| Formula | Space group | Theory | Remark | Magnetic moment [μB per formula unit] |
|---|---|---|---|---|
| LuMn₄GeP | #31 | DFT (r2SCAN) | - | 0.00 |
| Li₇W₅O₁₆ | #1 | r2SCAN+U+rVV10 | - | 0.00 |
| hilgardite-1A (Ca₂B₅O₉Cl·H₂O) | #1 | DFT (r2SCAN) | - | 0.00 |
| Rb₄Lu₂MgHfO₈ | #51 | r2SCAN+rVV10 | - | 0.00 |
| YMn4Cu2Ge2 | I4/mmm | r2SCAN+rVV10 | - | 0.00 |
| Sn₂VO₄F | #14 | r2SCAN+rVV10 | the magnetic order is undecided | 2.0 |
| FeIn | #191 | hybrid DFT (HSE06) | another spin order may be lower | 2.61 |
| ZrCl2 | P-1 | r2SCAN+rVV10 | - | 0.00 |
| MgNiIr | #63 | DFT (r2SCAN) | the magnetic order is undecided | 0.00 |
| Pt₄Ni₅ | #139 | optB88-vdW | - | 4.34 |
| RbRhF₄ | #140 | DFT (r2SCAN) | - | 0.00 |
| Fe₃Co₄Sn₂ | #164 | DFT (r2SCAN) | another spin order may be lower | 14.40 |
| tetragonal Fe2B | I4/mcm | DFT-PBEsol | - | 3.47 |
| Li₇MgMoO₆F₃ | #149 | DFT (r2SCAN) | - | 0.00 |
| AgCu₄CoSn₂ | #25 | DFT (r2SCAN) | doubtful: the cells may be in different spin or electronic states, so their differences needn't come from the stated change; another spin order may be lower | 1.68 |
| Ti₂NbVO₈ | #47 | BLYP | another spin order may be lower | 1.64 |
| BaCuB₂O₅ | #5 | r2SCAN+U | - | 1.00 |
| tetragonal strontium tungsten oxide | - | r2SCAN+rVV10 | - | 0.00 |
| Pd₃NiCu₂ | #123 | DFT (LDA) | - | 1.25 |
| Ce₄GePo₃ | #139 | r2SCAN+rVV10 | - | 4.68 |
| ZnFe₇N₂ | #139 | DFT (LDA) | another spin order may be lower | 16.05 |
| V₄O₇F₅ | #1 | r2SCAN+U | - | 0.00 |
| Fe₄Co | #139 | DFT (LDA) | - | 11.39 |
| Au₂FeGeSe₄ | #31 | DFT (r2SCAN) | not the ground state | 3.71 |